Computed values

Calculations on MnGe2 (#12) with r²SCAN yield a mass density of 6.82 g/cm3.
Calculations on non-crystalline 41.9In2O3·35.3HfO2·17.6ZnO·5.1Ga2O3 with r²SCAN+rVV10 (remark: a learned potential made the glass) yield a harmonic heat capacity at 500 K of 0.397 J g⁻¹ K⁻¹ and a harmonic heat capacity at 600 K of 0.409 J g⁻¹ K⁻¹.